[r2SCAN] NbPdTi in P4/nmm, #129: E_f = -0.4 eV/atom
[BEEF-vdW] AsNiPZr₂ in P6₃/mmc, #194 (remark: doubtful: it includes the strain energy of another functional's geometry): E_f = -1.1 eV/atom
[r2SCAN] Cu₂GeSSe₂ in Imm2, #44: E_f = -0.3 eV/atom
[r²SCAN+U] Al₂Ba₃Fe₂Ga₂O₁₂ in P2₁, #4: E_f = -2.7 eV/atom
[r²SCAN+rVV10] C₂₂H₂₄Eu₂O₁₆ in P1̄, #2: E_f = -0.8 eV/atom
[N12] Al₂AuNaSe₄ in I4̄, #82: E_f = -0.6 eV/atom
[r²SCAN+D3] alpha-CuN₃: E_f = 0.6 eV/atom; vs experimental value: formation enthalpy 280 kJ/mol
[r2SCAN] CoY₅Zn₄ in P4/mmm, #123: E_f = -0.3 eV/atom